Simulation summary

Formula, Symmetry, Functional, Remark, Energy of mixing from Sr5Ta4O15 and Sr5Sb4O15 in the P-3m1 structure [meV/atom]
trigonal Ta2Sr5Sb2O15, P3m1, MACE-MPA-0 (machine-learned potential), doubtful: the cell and its end members may not have kept one structure, -5.799